Compound  Symmetry  Method  Result
Al4La4O15SrTi  Pmma, no. 51  DFT-r2SCAN  nearest neighbours (Al–O) 1.89 Å; nearest neighbours (Ti–O) 1.91 Å; nearest neighbours (La–O) 2.62 Å; nearest neighbours (Sr–O) 2.69 Å
Cl6K3Tb  P21/c, no. 14  r2SCAN+rVV10  electron mass (along b) 9.6 m_e; electron mass (at 11° from c) 14 m_e; electron mass (at 11° from the normal to the bc plane) 26 m_e
InO6Sr2Ta  C2/m, no. 12  DFT-r2SCAN  elastic constant (C44) 55.3 GPa; elastic constant (C55) 85.4 GPa; elastic constant (C66) 58.5 GPa; elastic constant (C15) -2.8 GPa; elastic constant (C25) -10.1 GPa; elastic constant (C35) -14.9 GPa
BiIn2Y  P4/mmm, no. 123  r2SCAN+rVV10  plasma frequency 6.73 eV; rms Fermi velocity 10.4 ×10⁵ m/s; resistivity times mean free path 11.9 ×10⁻¹⁶ Ω m²; lowest plasma frequency 6.51 eV; highest plasma frequency 7.16 eV; resistivity times mean free path along best axis 11.0 ×10⁻¹⁶ Ω m²
mullite-type Al2Bi2Ga2O9  -  DFT-r2SCAN  mean Bader basin volume (Bi) 20.2 Å³; mean Bader basin volume (Ga) 6.8 Å³; mean Bader basin volume (Al) 3.6 Å³; mean Bader basin volume (O) 14.2 Å³
PdSe6Br2  P-1  r2SCAN+rVV10  energy above hull 4 meV/atom; cohesive energy 2.79 eV/atom; density 5.11 g/cm³
NiCo4Ga3  P4/mmm  SOGGA11  energy of formation -0.14 eV per atom
CoCs3F9Zn2  R-3m, no. 166  r2SCAN+U  other spins edge below the valence band top 0.76 eV; other spins edge above the conduction band bottom 0.32 eV